Formula & Space group & Method & Remark & Total magnetic moment [μB/formula unit] \\
\hline
SrI2 & R-3m & r2SCAN+rVV10 & - & 0.00 \\
MoSiC2 & P63mc & DFT (r2SCAN) & - & 0.00 \\
Sc4As3 & I4/mmm & r2SCAN+rVV10 & the magnetic order is undecided & 0.80 \\
Sr2IrNiO6 & Fm-3m & DFT-LDA & other calculations of this phase find no net moment & 4.79 \\
NiHfB & Pnma & DFT (r2SCAN) & - & 0.00 \\
Cu3V & Pm-3m & DFT (PBEsol) & another spin order may be lower & 2.95 \\
UAsTe & P4/nmm & DFT-LDA & - & 2.13 \\
β-Cu2BaS2 & - & DFT (r2SCAN) & - & 0.00 \\